Simulation summary

compound & space group & functional & remark & result \\
\hline
trigonal Al$_2$GaP$_3$ & P3m1 & LDA & - & conventional cell volume 119.5 Å³; number of atoms in the cell 6 \\
FePb2TaO6 & Fm-3m & PBE & not the ground state & conventional cell volume 526.9 Å³; number of formula units Z 4 \\